Within DFT-r2SCAN, Pt2ZrAl in Pnma is found to have a worst-axis ρ0λ of 47.5 ×10⁻¹⁶ Ω m².
Cu2 F6 Li1 in P42/mnm, No. 136 was studied in DFT-r2SCAN, where its formation enthalpy equals -2.10 eV/atom.
Within r2SCAN+U+rVV10, Co1 F7 Ni1 Sc1 in Pna21, No. 33 is found to have a calculated electronic band gap of 4.01 eV.
Within DFT-r2SCAN, Dy4 Ga12 Ni1 in Im-3m, No. 229 is found to have a superconducting transition temperature for μ* = 0.10 without 4f moments of 0.00 K and a superconducting transition temperature for μ* = 0.16 without 4f moments of 0.00 K.
Within PBEsol+U, F6 Ni1 Sn1 in R-3, No. 148 (P = 2.5 GPa) (remark: without LO-TO splitting) is found to have a highest-frequency Γ mode without LO–TO splitting of 571 cm⁻¹.
Fe3Pu(BO3)4 in C2 was studied in r2SCAN+U, where its calculated smallest valence-to-conduction band separation at the same k-point equals 1.20 eV and its calculated band gap including spin-orbit coupling equals 0.85 eV.
a TaB contact to Si(111) was studied in r2SCAN with HSE06 band edges (remark: this method failed its lab check), where its electron Schottky barrier equals 0.58 eV and its hole Schottky barrier equals 0.54 eV.
Within r2SCAN+D3(BJ), Ca4AsSbO in I4mm is found to have a softest optical mode frequency at q = 0 (negative if unstable) of 92.66 cm⁻¹, a mean clamped-ion dielectric constant of 7.254 and an orientationally averaged refractive index in the long-wavelength limit of 2.693.
Within r2SCAN+rVV10, chromium antimony triselenide in Pnma, No. 62 is found to have a mean atomic volume of 23.5 Å3/atom.
CrNi3As4 in P2/m was studied in DFT-HSE06, where its calculated electronic band gap equals 0.00 eV.
Within DFT-r2SCAN, Y1 Zn17 Zr1 in R3m, No. 160 is found to have a formation enthalpy of -0.23 eV/atom.
Within PET-OMat-S (machine-learned potential), Mo1 N4 Na2 Si1 in I-4, No. 82 (cell parameters taken from Na2GeMoN4) is found to have a B0 of 65 GPa.
a film of Sb(0001) on Mg2SiO4(100) was studied in r2SCAN+rVV10, where its vertical distance across the interface equals 2.55 Å.
VCr7 in I4/mmm (at 2 GPa) was studied in r2SCAN+rVV10, where its calculated electronic band gap equals 0.00 eV.
Within DFT-HSE06, Hf on Ge's site in amorphous GeO2 (remark: this method missed its lab check; a learned potential made the glass) is found to have a trap level σ over sites (vertical transition +1 → 0, energies from Ev) of 0.47 eV.
La4 O4 S1 Se2 in Amm2, No. 38 was studied in DFT-r2SCAN (remark: signs depend on the cell's orientation), where its clamped-ion electro-optic coefficient r13 equals 1.49 pm/V, its clamped-ion electro-optic coefficient r51 equals 2.84 pm/V, its clamped-ion electro-optic coefficient r33 equals 0.29 pm/V, its clamped-ion electro-optic coefficient r42 equals -0.08 pm/V and its clamped-ion electro-optic coefficient r23 equals -0.07 pm/V.
Within DFT-r2SCAN, In1 Sn2 V2 in Cmce, No. 64 is found to have a formation enthalpy of -0.04 eV/atom.
Within DFT-HSE06, Ac1 Li3 S6 Y2 in C2/m, No. 12 is found to have a calculated electronic band gap of 3.06 eV.
Within r2SCAN+rVV10, C12H14Cl4CuF2N2 in P21/c, No. 14 is found to have an average electron effective mass of 3.20 mₑ.
Within DFT-PBEsol, C1 N1 Si2 Ta4 in P-3m1, No. 164 is found to have a B0 of 241 GPa.
In12 Mg6 Sn1 in R-3m, No. 166 was studied in DFT-r2SCAN, where its ⟨V_Bader⟩(Mg) equals 9.0 Å3, its ⟨V_Bader⟩(In) equals 31.9 Å3 and its ⟨V_Bader⟩(Sn) equals 46.2 Å3.
Br2 H1 Pm1 in R3m, No. 160 was studied in r2SCAN+rVV10, where its distance between the nearest promethium and hydrogen atoms equals 2.27 Å and its distance between the nearest promethium and bromine atoms equals 2.99 Å.
Within DFT-r2SCAN, Au3 Zn1 Zr1 in C2/m, No. 12 is found to have a worst-axis ρ0λ of 37.9 ×10⁻¹⁶ Ω m².
Within WC+SOC, Ni1 Ti1 Zr2 in P4/mmm, No. 123 is found to have a calculated electronic band gap of 0.00 eV.